DFT results

Within r2SCAN, Ag2MgMnO4 (P2/m, #10) is found to have a unit cell volume of 94.32 Å³ and a number of atoms in the cell of 8. VBAsO (P4/nmm, #129) was studied in SCAN+rVV10, where its volume of the unit cell (Z = 2) equals 108.0 Å³. Ag2CuSiSSe3 (Cm, #8) was studied in PBEsol, where its unit cell volume (16 atoms) equals 348.4 Å³. Within r2SCAN, Ti2Si (Pnma) is found to have a conventional cell volume of 190.1 Å³ and a number of atoms in the cell of 12. AuSn2Bi (R3m, #160) was studied in MACE-MPA-0 (machine-learned potential), where its cell volume V (hexagonal axes, 12 atoms) equals 336.7 Å³. Within MACE-MPA-0 (machine-learned potential), FeCoGa (P63/mmc) is found to have a cell volume V (Z = 2) of 73.48 Å³ and a volume per atom of 12.25 Å³. Na2Se (Pnma, #62) was studied in r2SCAN, where its unit-cell volume equals 286.0 Å³ and its number of formula units Z equals 4. Within r2SCAN, Ta3S4 (C2/m, #12) is found to have a cell volume (14 atoms) of 244.2 Å³ and a volume per atom of 17.44 Å³. Within PBEsol, IrIn4 (Im-3m, #229) is found to have a unit cell volume (10 atoms) of 239.3 Å³. InAl2PAs2 (Imm2, #44) was studied in PET-OMAD-S (machine-learned potential), where its unit cell volume equals 283.4 Å³ and its number of formula units Z equals 2. KSbTe2 (R-3m, #166) was studied in r2SCAN, where its conventional cell volume (hexagonal axes) equals 430.4 Å³ and its number of atoms in the cell equals 12. Nb2Pb2C (P-3m1, #164) was studied in r2SCAN, where its unit-cell volume equals 103.1 Å³, its number of formula units Z equals 1 and its volume per atom equals 20.63 Å³. Sc2Ir5BeB2 (P4/mbm, #127) was studied in PBE, where its volume of the conventional unit cell equals 257.4 Å³, its number of formula units Z equals 2 and its volume per atom equals 12.87 Å³. YCoC (P4/mmm, #123) was studied in r2SCAN, where its conventional cell volume equals 45.99 Å³ and its number of atoms in the cell equals 3. GeBiInTe4 (I-4m2) was studied in LDA, where its cell volume V equals 429.2 Å³ and its number of formula units Z equals 2. Within r2SCAN-L, rock-salt TiN is found to have a volume of the conventional unit cell (Z = 4) of 76.24 Å³. Within r2SCAN, FeInTh2PO5 (P4/nmm) is found to have a cell volume V (Z = 2) of 319.8 Å³. Within r2SCAN, B3 BeTe is found to have a unit cell volume (Z = 4) of 181.6 Å³. Within PBEsol, HgCd3Te4 (Amm2, #38) is found to have a unit cell volume of 549.0 Å³ and a number of formula units Z of 2. antiperovskite Lu3InN (Pm-3m, #221) was studied in r2SCAN, where its unit cell volume (5 atoms) equals 101.0 Å³. Within r2SCAN, LaYIn (I4mm) is found to have a conventional cell volume (6 atoms) of 190.3 Å³ and a volume per atom of 31.71 Å³. LuThPd2 (Pmma, #51) was studied in r2SCAN, where its volume of the conventional unit cell equals 181.8 Å³, its number of atoms in the cell equals 8 and its volume per atom equals 22.73 Å³. Mg3HfTi2N6 (C2/m, #12) was studied in PBEsol, where its conventional cell volume (24 atoms) equals 243.5 Å³ and its volume per atom equals 10.15 Å³. Within r2SCAN, Sc2CoGeSi (C2/m) is found to have a cell volume V of 328.2 Å³, a number of atoms in the cell of 20 and a volume per atom of 16.41 Å³. BC8N (R3m, #160) was studied in r2SCANh, where its volume of the conventional unit cell (hexagonal axes, 30 atoms) equals 170.1 Å³. Cs2CdSn3Se8 (P212121, #19) was studied in HSEsol, where its unit cell volume equals 1893 Å³ and its number of atoms in the cell equals 56. Ca2Bi (I4/mmm) was studied in PBEsol, where its conventional cell volume (Z = 4) equals 385.3 Å³. Within r2SCAN+U+rVV10, Cs3NiCl5 (I4/mcm, #140) is found to have a volume of the conventional unit cell of 1197 Å³ and a number of formula units Z of 4. Within revPBE, NiS (Fm-3m, #225) is found to have a unit cell volume of 107.3 Å³ and a number of atoms in the cell of 8. TiRuAl2 (I-4m2, #119) was studied in LDA, where its cell volume equals 110.8 Å³, its number of formula units Z equals 2 and its volume per atom equals 13.85 Å³. Within PBEsol, ordered MgSe0.125Te0.875 (R3m, #160) is found to have a volume of the unit cell (hexagonal axes) of 1557 Å³ and a number of atoms in the cell of 48. Within PBEsol, InAl3As4 (R3m, #160) is found to have a unit cell volume (hexagonal axes) of 580.1 Å³ and a number of formula units Z of 3.